First-principles data

formula  space group  functional  result
NdPt2Ge2  I4/mmm  r²SCAN+rVV10  unit cell volume (10 atoms) 188.5 Å³; volume per atom 18.85 Å³
PbTi2SnO6  C2/m  r²SCAN+rVV10  conventional cell volume 570.0 Å³; number of formula units Z 4
Zr2Se  P-3m1  DFT (LDA)  volume of the unit cell (Z = 1) 62.26 Å³; volume per atom 20.75 Å³
InGa5PAs5  P1, no. 1  SevenNet-0 (machine-learned potential)  unit cell volume 289.1 Å³; number of atoms in the cell 12
ordered Mg0.5Cd0.5S  P3m1, no. 156  DFT-PBEsol  unit cell volume (4 atoms) 94.52 Å³
Nb2V3Cr  Cmmm, no. 65  PET-OMat-S (machine-learned potential)  conventional cell volume 178.0 Å³; number of formula units Z 2
TiZr2S2Se4  C2/m  r²SCAN+D3(BJ)  cell volume V 421.2 Å³; number of atoms in the cell 18
In3GaAs2Sb2  Cm  DFT-PBEsol  volume of the conventional unit cell 477.0 Å³; number of formula units Z 2; volume per atom 29.81 Å³
BaHfAs2  P6_3/mmc, no. 194  SevenNet-l3i5 (machine-learned potential)  unit cell volume (8 atoms) 216.3 Å³
TaN  P-62m, no. 189  DFT (r2SCAN)  unit cell volume 68.16 Å³; number of atoms in the cell 6
LaPdSn  P-62m, no. 189  DFT-PBEsol  unit-cell volume (Z = 3) 208.6 Å³
Cu2SiF6  I4/m, no. 87  r²SCAN+U  volume of the conventional unit cell 233.1 Å³; number of atoms in the cell 18
GeSe3  Pmn2_1, no. 31  r²SCAN+rVV10  unit cell volume 880.6 Å³; number of formula units Z 8; volume per atom 27.52 Å³
InSeF  C2/m, no. 12  SevenNet-0+D3(BJ) (machine-learned potential)  unit-cell volume (12 atoms) 243.6 Å³; volume per atom 20.30 Å³
WCo2Al  P4/mmm, no. 123  DFT-PBEsol  cell volume V (Z = 1) 47.76 Å³
Zr3MoN5  P-1, no. 2  r²SCAN+rVV10  volume of the conventional unit cell (36 atoms) 417.2 Å³
VWN2  Pmm2, no. 25  DFT (LDA)  unit cell volume (Z = 1) 36.49 Å³; volume per atom 9.123 Å³
LiFe3O4  P1  r²SCAN+U  unit cell volume (Z = 1) 77.20 Å³
Y4Si2BrCl3  P3m1, no. 156  HSEsol  unit cell volume 273.7 Å³; number of atoms in the cell 10; volume per atom 27.37 Å³
PbBiInS3  P3m1  r²SCAN+rVV10  unit-cell volume 155.5 Å³; number of atoms in the cell 6
VWP2  P-3m1, no. 164  DFT-PBEsol  unit cell volume (Z = 1) 54.09 Å³
ThIrCd  P-62m  DFT (r2SCAN)  cell volume 201.3 Å³; number of atoms in the cell 9
Y2Te3  C2/m  r²SCAN+D4  unit-cell volume (Z = 8) 1397 Å³
Mg2Sn4Te2SSe3  Cm, no. 8  DFT-PBEsol  unit cell volume 618.2 Å³; number of formula units Z 2